Simulation summary

Crystal  Symmetry  Theory  Volume [Å³ per atom]
Cu1 Mn3 Ni7 Pt1  No. 47  BEEF-vdW  12